Calculations on rhombohedral MgMnIn4S8 (R3m) with r2SCAN yield a hole mass (in the ab plane) of 1.2 m_e and a hole mass (along c) of 0.95 m_e.
Calculations on tetragonal Ta5FeRu4 (P4/mmm) with r2SCAN yield a states at the Fermi level of 0.56 per eV per atom.
With r2SCAN with spin–orbit coupling, we obtain for conduction electrons in orthorhombic AuAsSe (Pca2_1) (remark: The undoped crystal's own electrons and holes change the coefficient by 10 μV/K or more up to 10¹⁸ per cm³ at 600 K and up to 10¹⁹ at 900 K, and the second set's often at heavier doping and lower temperature too. Those values hang on the gap, and on giving electrons and holes the same relaxation time. r2SCAN usually makes a gap too narrow. HSE06 gives these bands a gap of 0.71 eV) a Seebeck coefficient at 600 K (doping 1e+18 per cm³) of -257 μV/K, a Seebeck coefficient at 600 K (doping 1e+19 per cm³) of -313 μV/K, a Seebeck coefficient at 600 K (doping 1e+20 per cm³) of -144 μV/K and a Seebeck coefficient at 600 K (doping 1e+21 per cm³) of -61 μV/K.
With r2SCAN, we obtain for Ag4Zn2Al (Cmmm) a states at the Fermi level per eV per atom of its element (Ag 4d) of 0.055, a states at the Fermi level per eV per atom of its element (Zn 3d) of 0.008 and a states at the Fermi level per eV per atom of its element (Al 3p) of 0.67.